Ga₂LiKCs₄F₁₂ (space group R3̄m), mobile holes (h⁺) by r²SCAN with spin–orbit coupling (remark: The holes are so heavy that they may hop rather than move in bands, which the calculation assumes) → Seebeck coefficient at 600 K (doping 1e+18 per cm³) 873 μV/K, Seebeck coefficient at 600 K (doping 1e+19 per cm³) 674 μV/K, Seebeck coefficient at 600 K (doping 1e+20 per cm³) 476 μV/K, Seebeck coefficient at 600 K (doping 1e+21 per cm³) 278 μV/K
WIr₂O₆ (space group P321), (033̄2) surface plane by r2SCAN meta-GGA → surface energy 1.8 J/m2
Zr2IrNi (space group Amm2), on the lattice of Zr2CoNi by GAM → density of states within about 0.2 eV of the Fermi level 0.809 states/eV per atom, mean Fermi velocity 2.796 10⁵ m/s
monoclinic ZrO2 (space group P21/c), C on O's site, site 4e at 0.43 0.17 0.66 by r²SCAN with HSE06 band edges (remark: further charges may be stable) → zero phonon line (electron capture at charge +4) 2.82 eV, relaxation energy (electron capture at charge +4) 1.09 eV, mean phonon energy (electron capture at charge +4) 90 meV, lower bound on the Huang Rhys factor (electron capture at charge +4) 12.0, emission peak if radiative (electron capture at charge +4) 1.73 eV
BeAs₂ (space group P2₁/c) by r2SCAN meta-GGA → rms displacement along one axis at 298 K (Be) 0.090 Å, rms displacement along one axis at 298 K (As) 0.077 Å
Ag8In8Te7Se8I (space group C2) by HSEsol → net magnetic moment 0.0 μB/atom
Ga₃Fe₁₄Y₂C₂ (space group C2/m) by r2SCAN meta-GGA → volume 13 Å³/atom
ScNi6Zn6 (space group Immm) by r2SCAN meta-GGA → absorption of a small sphere in water (400 to 700 nm) 18 μm²/μm³, absorption of a small sphere in water (700 to 1350 nm) 3.7 μm²/μm³
Fm3̄m Ag(110) deposited on Pnma Sr₃SiO(100) by r²SCAN+rVV10 → shortest distance across 2.48 Å, interface dipole 2.12 eV
RuGd₃O₇ (space group Cmc2₁) by r2SCAN meta-GGA → shear modulus 74 GPa, Young's modulus 188 GPa
PuZnKO₅ (space group C2/c) by r²SCAN shifted to the HSE06 gap → computed onset above band gap 0.16 eV, onset of direct absorption at 10 per μm 3.10 eV, direct absorption at 589 nm 0.00 per μm, efficiency of an ideal solar cell 0.5 μm thick by direct absorption 5.6 %
Sn₃SrBa₄O₁₂ (space group Im3̄m) by r2SCAN meta-GGA → magnetisation 0.075 T, spin polarisation at Fermi level -100 %